DFT results

compound	symmetry	system	functional	result
PdGa2F8	#12	at 2 GPa	r2SCAN+rVV10	first-shell Ga bond distance (max.) 1.998 Å; relative volume change -3.203 %
InGaSe2Te	#8	biaxial ε_∥ = -2.25%, (001) plane	r2SCAN+D3(BJ)	first-shell Ga bond distance (max.) 2.619 Å; lattice strain Δd/d_0 of the (001) planes 1.365 %
ZnGaNO	#29	-3% [100] uniaxial strain	DFT (r2SCAN)	first-shell Ga bond distance (max.) 1.929 Å; mean strain normal to the load axis 0.902 %